MgPtPd2 (P4/mmm) by PET-OMAD-S (machine-learned potential) -> unit-cell volume 59.53 Å³, number of formula units Z 1
RbPuO3Cl (P21/m) by r²SCAN -> unit cell volume 251.4 Å³, number of atoms in the cell 12
ordered PbS0.5Se0.5 (P-1) by r²SCAN -> volume of the conventional unit cell (4 atoms) 112.1 Å³
Mo3Al2 (P4/mbm) by PBEsol -> unit cell volume (Z = 2) 149.8 Å³
Ti3Ru4Al (I4/mmm) by r²SCAN -> unit cell volume (Z = 2) 225.8 Å³
Sr2Tc2Ge2N (C2/m) by r²SCAN -> volume of the conventional unit cell 284.2 Å³, number of formula units Z 2, volume per atom 20.30 Å³
Mg4Pt2PdIn (R-3m) by HSE06 -> unit cell volume (hexagonal axes, Z = 3) 406.7 Å³
Kr (Pm-3n) by CHGNet 0.3.0+D3(BJ) (machine-learned potential) -> volume of the unit cell (8 atoms) 428.7 Å³
Sr2RhSi3 (Fmmm) by r²SCAN -> conventional cell volume (48 atoms) 1108 Å³
TlCrF6 (R-3) by r2SCAN+rVV10 -> unit cell volume (hexagonal axes) 308.8 Å³, number of formula units Z 3, volume per atom 12.86 Å³
LaNa3Se3 (R-3) by PET-OMAD-S (machine-learned potential) -> conventional cell volume (hexagonal axes, 42 atoms) 1207 Å³
In3AlP2SbAs (Cm) by MACE-MPA-0 (machine-learned potential) -> cell volume 445.2 Å³, number of formula units Z 2
InGa3P3Sb (Cm) by PET-OMAD-S (machine-learned potential) -> volume of the unit cell (16 atoms) 374.2 Å³
SnSSe (P-3m1) by PBE+D3(BJ) -> volume of the conventional unit cell (Z = 2) 144.1 Å³, volume per atom 24.02 Å³
BaAgZnAs2 (I-4m2) by PBEsol -> unit cell volume (Z = 2) 222.6 Å³
Ca2C2Te (R-3m) by r²SCAN -> cell volume (hexagonal axes) 344.5 Å³, number of atoms in the cell 15, volume per atom 22.97 Å³